Calculated properties

With DFT (r2SCAN), we obtain for HgInAlS4 (I-4) a conventional cell volume (14 atoms) of 347.1 Å³ and a volume per atom of 24.79 Å³.